Simulation summary

Compound  Symmetry  Method  Result
Ba2OTe  P4/nmm  r2SCAN  volume of the unit cell (Z = 2) 258.5 Å³; volume per atom 32.32 Å³
YbC6  P63/mmc  PET-OMat-S (machine-learned potential)  volume of the unit cell 139.4 Å³; number of formula units Z 2; volume per atom 9.957 Å³
bismuth disulfide  C2/m  MACE-MPA-0+D3(BJ) (machine-learned potential)  volume of the unit cell (Z = 8) 554.9 Å³; volume per atom 23.12 Å³
MnFePb4  I422  PBEsol  volume of the unit cell 261.6 Å³; number of atoms in the cell 12; volume per atom 21.80 Å³
Hf2CN4  P-3m1  r2SCAN  volume of the unit cell (7 atoms) 85.33 Å³; volume per atom 12.19 Å³
Ag4TeSe  P21  r2SCAN  volume of the unit cell (12 atoms) 260.9 Å³; volume per atom 21.75 Å³
AlBN2  P-6m2  LDA  volume of the unit cell (Z = 1) 42.90 Å³
PbCdHgSeTe2  Cm  r2SCAN  volume of the unit cell (24 atoms) 811.1 Å³
A15 Mo3Ga  -  vdW-DF3-opt2  volume of the unit cell 120.5 Å³; number of atoms in the cell 8
PbTiO4  Cmmm  SCAN  volume of the unit cell (Z = 2) 145.8 Å³
YRuSi  Pnma  r2SCAN  volume of the unit cell 214.3 Å³; number of atoms in the cell 12
Ta5Pt  C2/m  EAM (force field)  volume of the unit cell (12 atoms) 214.0 Å³; volume per atom 17.84 Å³
SrBi7Ti6O24  P1  r2SCAN  volume of the unit cell (38 atoms) 489.4 Å³; volume per atom 12.88 Å³
V2C  P-31m  PET-OMat-S (machine-learned potential)  volume of the unit cell (Z = 3) 98.89 Å³
TaCu  P4/mmm  PBEsol  volume of the unit cell (2 atoms) 29.04 Å³
marcasite-type iron diselenide  -  PBEsol  volume of the unit cell (6 atoms) 95.49 Å³
zirconium(IV) sulfide  P21/c  GFN1-xTB (tight binding)  volume of the unit cell 253.1 Å³; number of formula units Z 4; volume per atom 21.10 Å³
YAgW2O8  C2/m  r2SCAN+rVV10  volume of the unit cell 601.0 Å³; number of formula units Z 4
Sn2ZrSe5Te  P3m1  r2SCAN+rVV10  volume of the unit cell (Z = 1) 244.7 Å³; volume per atom 27.19 Å³
Na3TeF  Pm-3m  PBEsol  volume of the unit cell 101.8 Å³; number of atoms in the cell 5
GaAl3As4  P-43m  PBEsol  volume of the unit cell 183.9 Å³; number of formula units Z 1
MgGeP2  I-42d  PBEsol  volume of the unit cell (Z = 4) 350.6 Å³; volume per atom 21.92 Å³
Zr5Al2C3  R-3m  PBEsol  volume of the unit cell (hexagonal axes, Z = 3) 485.5 Å³
YIn2AlN4  I-4  PET-OMAD-S (machine-learned potential)  volume of the unit cell 233.5 Å³; number of formula units Z 2; volume per atom 14.59 Å³
GaAlAsSb  P3m1  PBEsol  volume of the unit cell (4 atoms) 103.9 Å³; volume per atom 25.98 Å³
AcCdPO  P4/nmm  PBEsol  volume of the unit cell (Z = 2) 163.4 Å³
B1 yttrium monosulphide  -  TPSS  volume of the unit cell 168.3 Å³; number of atoms in the cell 8; volume per atom 21.04 Å³
TaNbMo8  Cmmm  HSE06  volume of the unit cell 317.5 Å³; number of atoms in the cell 20
Ag9Si2O8(NO3)  P1  r2SCAN  volume of the unit cell 318.8 Å³; number of formula units Z 1
BaAg2CrS4  I222  r2SCAN  volume of the unit cell 375.2 Å³; number of formula units Z 2
Ba2NH  R-3m  r2SCAN  volume of the unit cell (hexagonal axes, 12 atoms) 288.1 Å³
LuYMg6  P4/mmm  PET-OMAD-S (machine-learned potential)  volume of the unit cell (Z = 1) 194.6 Å³